With r²SCAN, we obtain for tetragonal silver zinc tin sulfide in I-42m, #121 a unit cell volume (Z = 2) of 366.1 Å³ and a volume per atom of 22.88 Å³.
With r2SCAN+rVV10, we obtain for triclinic Nb2 O11 Sr6 in P1, #1 a unit cell volume (Z = 2) of 578.4 Å³.